According to r2SCAN with HSE06 band edges, hydrogen at an interstitial site in HgCdO$_2$ (mercury cadmium oxide) (C2/m) (in equilibrium with the phases into which the crystal would decompose) (remark: The perfect crystal gains by a distortion that a defect or a carrier set off in another calculation, so it is probably unstable at 0 K, and these numbers are for the undistorted form) has a ΔH$_f$ (E$_F$ = E$_{VBM}$ + E$_g$/2) of 0.44 eV.
According to r2SCAN with HSE06 band edges, a bismuth antisite on the germanium site in sillenite Bi$_{12}$GeO$_{20}$ (in the growth that favours it most) has a ΔH$_f$ (E$_F$ = E$_{VBM}$ + E$_g$/2) of 0.78 eV.
At the r2SCAN with HSE06 band edges level, gallium-site nickel in rhombohedral lanthanum gallium oxide (in the growth that favours it most) (remark: further charges may be stable) shows a ΔH$_f$ (E$_F$ = E$_{VBM}$ + E$_g$/2) of -0.26 eV.
At the r2SCAN+rVV10 with HSE06 band edges level, vanadium-site cobalt in orthorhombic divanadium pentoxide (Pmmn) (in the growth that favours it most) (remark: further charges may be stable) shows a ΔH$_f$ (E$_F$ = E$_{VBM}$ + E$_g$/2) of 2.73 eV.
At the r2SCAN with HSE06 band edges level, Zr on Sc's site in ScTaO4 (Pnc2) (in the growth that favours it most) (remark: further charges may be stable) shows a ΔH$_f$ (E$_F$ = E$_{VBM}$ + E$_g$/2) of -1.54 eV.
At the r2SCAN with HSE06 band edges level, a sulfur vacancy defect in Cu$_2$ZnGeSe$_2$S$_2$ (Pmn2$_1$) (site 2a at 0 0.34 0.11, in the growth that favours it most) (remark: further charges may be stable) shows a ΔH$_f$ (E$_F$ = E$_{VBM}$ + E$_g$/2) of 1.69 eV.
According to r2SCAN with HSE06 band edges, Li on Si's site in LiSi2N3 (Cmc21) (in the growth that favours it most) has a ΔH$_f$ (E$_F$ = E$_{VBM}$ + E$_g$/2) of 2.55 eV.
At the r2SCAN with HSE06 band edges level, O vacancy in Ca7NbSi4O17F (Pc) (site 2a at 0.64 0.27 0.18, in the growth that favours it most) (remark: further charges may be stable) shows a ΔH$_f$ (E$_F$ = E$_{VBM}$ + E$_g$/2) of 0.34 eV.
At the r2SCAN with HSE06 band edges level, an indium self-interstitial in orthorhombic lanthanum indium oxide (Pnma) (in the growth that favours it most) (remark: further charges may be stable) shows a ΔH$_f$ (E$_F$ = E$_{VBM}$ + E$_g$/2) of 3.43 eV.
According to r2SCAN+rVV10 with HSE06 band edges, tellurium-site nitrogen in Zn$_3$TeSe$_2$ (Cc) (in the growth that favours it most) has a ΔH$_f$ (E$_F$ = E$_{VBM}$ + E$_g$/2) of 1.67 eV.
At the r2SCAN+rVV10 with HSE06 band edges level, dysprosium-site cobalt in KDyS$_2$ (potassium dysprosium sulfide) (R$\bar{3}$m) (in the growth that favours it most) (remark: further charges may be stable) shows a ΔH$_f$ (E$_F$ = E$_{VBM}$ + E$_g$/2) of 1.27 eV.
According to r2SCAN+rVV10 with HSE06 band edges, indium-site tin in Zn$_3$In$_2$Se$_6$ (zinc indium selenide) (R3) (site 3a at 0 0 0.5, in the growth that favours it most) (remark: further charges may be stable) has a ΔH$_f$ (E$_F$ = E$_{VBM}$ + E$_g$/2) of 0.37 eV.
At the r2SCAN+rVV10 with HSE06 band edges level, a silicon vacancy defect in SiS$_2$ (silicon(IV) sulfide) (P2$_1$/c) (in the growth that favours it most) (remark: further charges may be stable) shows a ΔH$_f$ (E$_F$ = E$_{VBM}$ + E$_g$/2) of 2.03 eV.
At the r2SCAN+rVV10 with HSE06 band edges level, yttrium-site magnesium in BaYCuSe$_3$ (barium yttrium copper selenide) (Cmcm) (in the growth that favours it most) shows a ΔH$_f$ (E$_F$ = E$_{VBM}$ + E$_g$/2) of -0.02 eV.
According to r2SCAN with HSE06 band edges, lanthanum-site zirconium in Ba$_2$LaNbO$_6$ (barium lanthanum niobium oxide) (C2/m) (in the growth that favours it most) (remark: further charges may be stable) has a ΔH$_f$ (E$_F$ = E$_{VBM}$ + E$_g$/2) of -1.44 eV.
At the r2SCAN with HSE06 band edges level, an iron vacancy defect in intermetallic Ta$_2$FePtSn$_2$ (I$\bar{4}$2d) (in the growth that favours it most) (remark: further charges may be stable) shows a ΔH$_f$ (E$_F$ = E$_{VBM}$ + E$_g$/2) of 2.80 eV.
At the r2SCAN with HSE06 band edges level, hydrogen at an interstitial site in Zn$_4$B$_6$O$_{13}$ (I$\bar{4}$3m) (in the growth that favours it most) shows a ΔH$_f$ (E$_F$ = E$_{VBM}$ + E$_g$/2) of 1.10 eV.
At the r2SCAN with HSE06 band edges level, hydrogen at an interstitial site in CsSbF$_4$ (cesium tetrafluoroantimonate) (Pbam) (in the growth that favours it most) shows a ΔH$_f$ (E$_F$ = E$_{VBM}$ + E$_g$/2) of 1.47 eV.
According to r2SCAN with HSE06 band edges, a copper vacancy defect in Cu$_2$CdSiSe$_2$S$_2$ (C2) (in the growth that favours it most) has a ΔH$_f$ (E$_F$ = E$_{VBM}$ + E$_g$/2) of 0.21 eV.
According to r2SCAN with HSE06 band edges, a bismuth vacancy defect in BiBO$_3$ (bismuth orthoborate) (P2$_1$/c) (in the growth that favours it most) has a ΔH$_f$ (E$_F$ = E$_{VBM}$ + E$_g$/2) of 1.06 eV.
At the r2SCAN with HSE06 band edges level, antimony-site cobalt in BaSb$_2$B$_2$O$_7$ (R32) (in the growth that favours it most) shows a ΔH$_f$ (E$_F$ = E$_{VBM}$ + E$_g$/2) of 2.21 eV.
According to r2SCAN+rVV10 with HSE06 band edges, an oxygen antisite on the fluorine site in SbOF$_3$ (P$\bar{1}$) (site 2i at 0.23 0.56 0.52, in equilibrium with the phases into which the crystal would decompose) (remark: further charges may be stable) has a ΔH$_f$ (E$_F$ = E$_{VBM}$ + E$_g$/2) of 1.25 eV.
At the r2SCAN with HSE06 band edges level, an aluminum self-interstitial in zinc blende aluminium nitride (in the growth that favours it most) (remark: further charges may be stable) shows a ΔH$_f$ (E$_F$ = E$_{VBM}$ + E$_g$/2) of 3.64 eV.
According to r2SCAN with HSE06 band edges, Ba on K's site in KZr(HPO4)(PO4) (P2/c) (site 2e at 0 0.02 0.25, in the growth that favours it most) (remark: further charges may be stable) has a ΔH$_f$ (E$_F$ = E$_{VBM}$ + E$_g$/2) of 0.56 eV.
At the r2SCAN with HSE06 band edges level, a calcium vacancy defect in Ca$_2$B$_6$O$_{11}$ (dicalcium hexaborate) (P2$_1$/c) (site 4e at 0.03 0.01 0.28, in the growth that favours it most) shows a ΔH$_f$ (E$_F$ = E$_{VBM}$ + E$_g$/2) of -0.29 eV.
According to r2SCAN with HSE06 band edges, phosphorus-site carbon in CuAu-ordered InGaP$_2$ (P$\bar{4}$m2) (in the growth that favours it most) has a ΔH$_f$ (E$_F$ = E$_{VBM}$ + E$_g$/2) of 1.96 eV.
At the r2SCAN with HSE06 band edges level, Cd vacancy in Ag3BiCd2O6 (C2/m) (in equilibrium with the phases into which the crystal would decompose) shows a ΔH$_f$ (E$_F$ = E$_{VBM}$ + E$_g$/2) of 4.51 eV.
According to r2SCAN with HSE06 band edges, interstitial H in BeZnGe2As4 (I-4) (in the growth that favours it most) has a ΔH$_f$ (E$_F$ = E$_{VBM}$ + E$_g$/2) of 2.00 eV.
According to r2SCAN with HSE06 band edges, boron-site beryllium in Ag$_2$AlBS$_4$ (I$\bar{4}$) (in the growth that favours it most) has a ΔH$_f$ (E$_F$ = E$_{VBM}$ + E$_g$/2) of -0.32 eV.
According to r2SCAN+rVV10 with HSE06 band edges, phosphorus-site nitrogen in SrIn$_2$P$_2$ (strontium indium phosphide) (P6$_3$/mmc) (in the growth that favours it most) has a ΔH$_f$ (E$_F$ = E$_{VBM}$ + E$_g$/2) of 1.48 eV.
At the r2SCAN with HSE06 band edges level, hydrogen at an interstitial site in CuPt-ordered Ga$_2$AsP (R3m) (in the growth that favours it most) shows a ΔH$_f$ (E$_F$ = E$_{VBM}$ + E$_g$/2) of 2.30 eV.
According to r2SCAN with HSE06 band edges, antimony-site germanium in Ti$_2$Pd$_2$AlSb (titanium palladium aluminum antimonide) (I$\bar{4}$2d) (in the growth that favours it most) has a ΔH$_f$ (E$_F$ = E$_{VBM}$ + E$_g$/2) of 1.04 eV.